Computed values

Q: What does r2SCAN give for CaBe2P2 in P-3m1?
A: The unit cell volume is 80.10 Å³, the number of atoms in the cell is 5 and the volume per atom is 16.02 Å³.